Simulation summary

Formula & Symmetry & Theory & Result \\
\hline
ScAl$_{3}$C$_{3}$ & P6$_{3}$/mmc, no. 194 & PET-OMat-S (machine-learned potential) & cell volume V (Z = 2) 164.1 Å³ \\
YRhH & P4/mmm & r2SCAN meta-GGA & cell volume V 43.35 Å³; number of atoms in the cell 3 \\
BiRe3O12 & P63/m & r2SCAN+rVV10 & cell volume V (Z = 2) 501.8 Å³; volume per atom 15.68 Å³ \\
γ-CsPbI3 & Pnma & BEEF-vdW & cell volume V (20 atoms) 1035 Å³ \\
Ca$_{2}$TiGeO$_{6}$ & P4/mmm, no. 123 & CHGNet 0.3.0 (machine-learned potential) & cell volume V 113.4 Å³; number of atoms in the cell 10; volume per atom 11.34 Å³ \\
Sn$_{2}$SeTe & R$\bar{3}$m, no. 166 & PET-OMAD-S (machine-learned potential) & cell volume V (hexagonal axes) 343.0 Å³; number of atoms in the cell 12 \\
zinc blende magnesium monosulfide & - & GGA-PBE & cell volume V 184.9 Å³; number of formula units Z 4 \\
hcp Rh & P63/mmc & DFT-LDA & cell volume V (2 atoms) 26.65 Å³ \\
Fe$_{2}$ZnGa & I4/mmm, no. 139 & PET-OMat-S (machine-learned potential) & cell volume V (Z = 4) 206.8 Å³; volume per atom 12.92 Å³ \\
TiTa2C2 & Immm & r2SCAN+SOC & cell volume V 127.0 Å³; number of atoms in the cell 10; volume per atom 12.70 Å³ \\
La4IrRh3Au2 & Cm & GGA-PBEsol & cell volume V 446.1 Å³; number of atoms in the cell 20; volume per atom 22.31 Å³ \\
ilmenite-type NaMgCl$_{3}$ & - & r2SCAN+rVV10 & cell volume V (hexagonal axes, 30 atoms) 669.3 Å³; volume per atom 22.31 Å³ \\
Au6Cu2Zn & Fmmm & PET-OMat-S (machine-learned potential) & cell volume V (Z = 4) 582.8 Å³ \\
Ti$_{12}$C$_{3}$ON$_{2}$ & Cmm2, no. 35 & HSE12s & cell volume V 444.9 Å³; number of atoms in the cell 36 \\
KNO2 & Cm & r2SCAN meta-GGA & cell volume V 146.5 Å³; number of atoms in the cell 8; volume per atom 18.32 Å³ \\
L12 Fe$_{3}$Ni & Pm$\bar{3}$m, no. 221 & GGA-PBEsol & cell volume V 42.26 Å³; number of atoms in the cell 4 \\
K$_{2}$NaGdCl$_{6}$ & I4/m, no. 87 & r2SCAN+rVV10 & cell volume V 564.8 Å³; number of atoms in the cell 20 \\
LaAu$_{2}$Al & R$\bar{3}$m, no. 166 & r2SCAN meta-GGA & cell volume V (hexagonal axes, 12 atoms) 272.5 Å³; volume per atom 22.71 Å³ \\
ZrSnGeSiO$_{8}$ & P1, no. 1 & GGA-PBEsol & cell volume V 243.9 Å³; number of formula units Z 1 \\
Li$_{2}$Ba$_{2}$CeO$_{5}$ & C2/m, no. 12 & HSE06 hybrid DFT & cell volume V (20 atoms) 299.4 Å³ \\
Y$_{2}$ThGe$_{4}$Si$_{8}$O$_{4}$ & R$\bar{3}$m, no. 166 & r2SCAN meta-GGA & cell volume V (hexagonal axes, Z = 3) 1074 Å³ \\
UMoB$_{4}$ & Pbam, no. 55 & r2SCAN meta-GGA & cell volume V (24 atoms) 253.9 Å³ \\
LuPb$_{2}$AsO$_{6}$ & P4/mmm, no. 123 & PET-MAD-S 1.6 (machine-learned potential) & cell volume V (Z = 1) 133.5 Å³ \\
defect chalcopyrite zinc selenogallate & - & vdW-DF2 & cell volume V (14 atoms) 379.3 Å³ \\